Computed values

Crystal, Space group, System, Method, Remark, Result
rhombohedral BiGaF6, R-3, -, DFT (r2SCAN), -, electron density-of-states effective mass 0.81 m_0; effective conduction band density of states (300 K) 1.8e+19 cm^-3; energy separation to the next conduction band 1.63 eV; effective hole mass 2.8 m_0; valence band DOS mass 7.3 m_0; effective DOS Nv (T = 300 K) 5e+20 cm^-3
tetragonal VPt5, P4/mmm, -, hybrid DFT (HSE06), -, softest optical mode frequency at q = 0 (negative if unstable) 48.04 cm^-1
Ca6Ag2Zn, Fmmm, -, DFT (r2SCAN), -, unscreened intraband plasma energy 4.20 eV; smallest principal Drude plasma energy ħω_p 4.03 eV; lowest plasmon frequency 9.89 eV; −ε′/ε″ (633 nm) 2.3; solar absorptance at zero transmittance 27 %; T_lum (film thickness 10 nm) 63 %
orthorhombic La4AsTe3, Cmmm, -, r2SCAN+rVV10, -, product of resistivity and electron mean free path along the least favourable axis 27.3 ×10⁻¹⁶ Ω m²
monoclinic AgMoO2(PO4), P21/c, "(010) slab, Ag-terminated, with O and AgO beneath, from the bulk band edges", hybrid DFT (HSE06), -, conduction band minimum below the vacuum level 4.63 eV
trigonal Hf2N2S, P-3m1, temperature: 600 K, DFT (r2SCAN), -, wavenumber below which vibrational modes carry 50% of the heat current 85 cm^-1; wavenumber below which vibrational modes carry 90% of the heat current 217 cm^-1
Ge (110) contacted by Tl, -, -, DFT (r2SCAN), -, interfacial energy 0.72 J m-2
monoclinic K3NaV2O7, C2/m, -, DFT (r2SCAN), -, K0 39 GPa
monoclinic Sc5Cu2, C2/c, "point defect V_Cu[0], 28-atom supercell, Sc-rich conditions", DFT (r2SCAN), -, E_f 0.91 eV
Tl3TeBr7, Cm, -, r2SCAN+rVV10, -, minimum Te–Br interatomic distance 2.71 Å; minimum Tl–Br interatomic distance 2.96 Å
tetragonal Ti4AlGe7, I-4m2, -, DFT (PBEsol), -, mass density 6.45 g/cm3; formation energy ΔEcp relative to the most competing phases -3 meV atom⁻¹; density of states at the Fermi energy 0.24 per eV per atom
orthorhombic Ca4(CN2)N2, Pnma, -, DFT (r2SCAN), -, electron effective mass along the b axis 0.46 m_0; me*[001] 0.65 m_0; electron effective mass along a 0.76 m_0
La4Mg3Ga, R-3m, -, hybrid DFT (HSE06), without LO-TO splitting, highest optical phonon frequency at Γ 204 cm^-1
rhombohedral Pb3Bi2Te6, R-3m, -, hybrid DFT (HSE06), without spin-orbit coupling, calculated VBM–CBM gap 1.00 eV
monoclinic AgB4O6F, C2, -, DFT (r2SCAN), signs depend on the cell's orientation, r22 (ionic) 0.62 pm/V; r61 (ionic) -0.53 pm/V; r12 (ionic) -0.16 pm/V; r43 (ionic) -0.52 pm/V; r63 (ionic) 0.28 pm/V; r52 (ionic) 0.11 pm/V
Ca2Ag2Zn3, C2/m, -, DFT (r2SCAN), -, K0 56 GPa
orthorhombic Ta3WB4, Amm2, -, DFT (r2SCAN), -, K0 315 GPa
Na2PdSe2, Cmc21, -, r2SCAN + SOC, "The undoped crystal's own electrons and holes change the coefficient by 10 μV/K or more up to 10¹⁹ per cm³ at 900 K, and the second set's often at heavier doping and lower temperature too. Those values, of which some even have their sign reversed, hang on the gap, and on giving electrons and holes the same relaxation time. r2SCAN usually makes a gap too narrow. HSE06 gives these bands a gap of 1.54 eV", "intrinsic electrical conductivity in the a direction divided by the relaxation time at 600 K 0.0045 ×10¹⁸ per Ω m s; intrinsic electrical conductivity in the a direction divided by the relaxation time at 900 K 0.17 ×10¹⁸ per Ω m s; intrinsic σ/τ along b at 600 K 0.00060 ×10¹⁸ per Ω m s; intrinsic σ/τ along b at 900 K 0.018 ×10¹⁸ per Ω m s; σc/τ (undoped, 600 K) 0.0013 ×10¹⁸ per Ω m s; σc/τ (undoped, 900 K) 0.037 ×10¹⁸ per Ω m s"
cubic MnCo7, Fm-3m, at a pressure of 9 GPa, WC, -, density of electronic states g(E) within roughly 0.2 eV on either side of the Fermi level 1.590 states/eV per atom; electron spin polarization in an energy window around EF 3.40 %; maximum atom-resolved spin moment 1.571 Bohr magnetons
glassy Ge0.4As0.1Te0.43S0.07, -, -, r2SCAN+rVV10, a learned potential made the glass; its conductivities tend to be high, Cahill-Watson-Pohl minimum thermal conductivity at T = 300 K 0.31 W m-1 K-1; Cahill–Pohl κ_min in the high-temperature limit 0.31 W m-1 K-1; compressional wave velocity 2.56 km/s; shear-wave velocity VS 1.43 km/s
CaAuIn2, Cmcm, -, PBEsol + SOC, -, relative increase in electrical resistivity with temperature at 300 K 0.35 % per K; ρ(77 K) 3.3 μΩ·cm; 300 K resistivity of a 8 nm line along the most conductive of the three axes 34 μΩ·cm; current-weighted carrier mean free path ℓ (300 K) 13 nm; Drude scattering time τ at 300 K 16 fs; carrier thermal conductivity at 300 K according to the Wiedemann–Franz law 44 W m-1 K-1
trigonal Mg2Pd3Sb, P-3m1, ε_biax = -2.4% in the (0001) plane, DFT (r2SCAN), -, softest optical mode frequency at q = 0 (negative if unstable) 78.11 cm^-1
rhombohedral Mg2Pd4AuBi, R-3m, -, DFT (r2SCAN), -, imaginary part of the interband dielectric function at 3 eV 9.7; imaginary part of the interband dielectric function at 5 eV 6.6
CaCl2(H2O)2 bilayer, -, -, r2SCAN+rVV10, -, work of separation 0.338 J m-2; shear stiffness Ks 18.3 GPa/nm; interlayer distance between facing atomic planes 0.890 Å
tetragonal Sc4TiSb5, I4/mmm, -, DFT (r2SCAN), -, atomic volume 24.7 A^3/atom
orthorhombic calcium tetraborate (CaB4O7), Pmn21, "point defect V_B, 4b site (0.25, 0.82, 0.02)", r2SCAN with HSE06 band edges, further charges may be stable, unpaired electron count at charge +3 0.00; unpaired electron count at charge +2 1; unpaired electron count at charge +1 0.00; unpaired electron count at charge -1 0.00; unpaired electron count at charge -2 1; unpaired electron count at charge -3 0.00
CsKSn2O3, R-3m, -, HSE06 with spin-orbit coupling, -, calculated VBM–CBM gap 1.76 eV
tetragonal ordered Pd4Te0.5S0.5, P-4, [110]–[001] shear strain: +3%, optB88-vdW, -, density of electronic states g(E) within roughly 0.2 eV on either side of the Fermi level 0.487 states/eV per atom
cherepanovite (rhodium monoarsenide), -, -, DFT (r2SCAN), -, electronic density of states at the Fermi level N(EF) 0.43 per eV per atom
TiNb, P4/mmm, "(110) surface, 7.2 Å film", DFT (r2SCAN), -, specific surface energy 2.17 J m-2
Na2TlHoI6, R3, -, hybrid DFT (HSE06), 4f levels left out, "calculated minimum vertical gap between the valence and conduction bands 3.98 eV; calculated SOC-corrected band gap 3.53 eV; calculated direct gap Eg,dir with spin-orbit coupling included 3.65 eV"
Rb3La3NpSe8, R-3m, -, r2SCAN+rVV10, -, E above hull 23 meV atom⁻¹; E_coh 4.76 eV/atom; mass density 4.85 g/cm3; formation energy E_f calculated with spin–orbit coupling (SOC) -1.975 eV/atom